Simulation summary

Calculations on Ti2Ni3Zn2 (space group R-3m) with r2SCAN yield a formation energy of -0.35 eV/atom.
Calculations on Tl2MnCrS4 (space group Fddd) with r2SCAN+rVV10 yield a formation energy of -0.68 eV/atom.
With r2SCAN, we obtain for Cu<sub>5</sub>AuSn<sub>2</sub> intermetallic (space group Pmm2) a formation energy of 0.02 eV/atom.
Calculations on Li<sub>2</sub>P<sub>2</sub>Se<sub>6</sub> (space group C2/m) with r2SCAN+rVV10 yield a formation energy of -0.46 eV/atom.
With r2SCAN+rVV10, we obtain for RbZnAlF6 (space group Imma) a formation energy of -3.36 eV/atom.
Calculations on the calcium lanthanum samarium oxide Ca<sub>11</sub>La<sub>3</sub>Sm<sub>2</sub>O<sub>14</sub> (space group P4mm) with r2SCAN0 yield a formation energy of -2.95 eV/atom.
With r2SCAN+rVV10, we obtain for TlBiOSe (space group P4/nmm) a formation energy of -0.83 eV/atom.
With MACE-MPA-0 (machine-learned potential), we obtain for ZrSrSO<sub>6</sub> (space group P312) a formation energy of -2.28 eV/atom.
Calculations on VMoPd intermetallic (space group P4/nmm) with r2SCAN yield a formation energy of -0.15 eV/atom.
Calculations on Ba<sub>8</sub>Sb<sub>3</sub>As (space group Amm2) with SevenNet-l3i5 (machine-learned potential) yield a formation energy of -0.89 eV/atom.
Calculations on W<sub>2</sub>Mo<sub>2</sub>Mn intermetallic (space group P4/nmm) with r2SCAN yield a formation energy of 0.00 eV/atom.
Calculations on Y<sub>2</sub>Zn<sub>3</sub>Ga<sub>2</sub> intermetallic (space group C2/m) with r2SCAN yield a formation energy of -0.54 eV/atom.
Calculations on the europium iron oxide Eu<sub>3</sub>FeO<sub>6</sub> (space group Cmc2<sub>1</sub>) with r2SCAN+U yield a formation energy of -2.87 eV/atom.
Calculations on chalcopyrite SnBeAs<sub>2</sub> with r2SCAN+rVV10 yield a formation energy of -0.26 eV/atom.
Calculations on Fe<sub>2</sub>Co<sub>2</sub>Ni<sub>3</sub>Pt intermetallic (space group Fmmm) with PBEsol yield a formation energy of -0.08 eV/atom.
Calculations on the rubidium terbium neptunium oxide Rb<sub>2</sub>TbNpO<sub>6</sub> (space group Fm-3m) with r2SCAN yield a formation energy of -2.85 eV/atom.